Simulation summary

r2SCAN, Reuss's bound at 300 K gives Gd3YO6 in R-3 a Reuss bulk modulus at 300 K by r2SCAN of 138.1 GPa. r2SCAN, Reuss's bound at 300 K predicts that A15 Nb3Au has a Reuss bulk modulus at 300 K by r2SCAN of 187.5 GPa. r2SCAN, Reuss's bound at 300 K predicts that Mg2ZnTe3 in Cc, No. 9 has a Reuss bulk modulus at 300 K by r2SCAN of 40.0 GPa.